DFT results

- intermetallic MgTaCoIr in F-43m: r²SCAN bulk modulus K 198 GPa
- intermetallic Ti3Ir2Pt in Cmmm: r²SCAN bulk modulus K 233 GPa